Computed values

According to HSE06, Ga2AlP2As in P-3m1 has a density of states N(E) averaged over approximately EF ± 0.2 eV of 0.279 states/eV per atom.
At the HSE06 level, Na3LiMo2O8·6H2O in R3c shows a calculated band-gap energy of 6.26 eV.